Calculated properties

Compound; Space group; System; Functional; Work of adhesion to MgO(001) by r2SCAN+rVV10 [J/m²]; Wetting ratio with MgO(001) by r2SCAN+rVV10
Sc3SnN; Pm-3m; partner: MgO(001); r²SCAN+rVV10; 2.25; 0.82